According to r²SCAN+U, hexagonal Fe2CaBa3O9 in #194 has a Ba c-axis RMS displacement at 298 K of 0.098 Å, a r.m.s. amplitude of thermal vibration of Ba transverse to the c-axis at T = 298 K of 0.083 Å, a Ca c-axis RMS displacement at 298 K of 0.066 Å, a r.m.s. amplitude of thermal vibration of Ca transverse to the c-axis at T = 298 K of 0.069 Å, a Fe c-axis RMS displacement at 298 K of 0.060 Å and a r.m.s. amplitude of thermal vibration of Fe transverse to the c-axis at T = 298 K of 0.061 Å.